Calculated properties

L12 FePd₃
functional: MS-PBEl
cell volume V (Z = 1): 56.96 Å³